Computed values

| compound | symmetry | functional | mean electron mass by G0W0 [mₑ] |
|---|---|---|---|
| SiSe (silicon monoselenide) | Cmc2_1, orthorhombic | G₀W₀@r2SCAN, with spin-orbit coupling where it matters, averaged at 300 K, over all directions | 0.405 |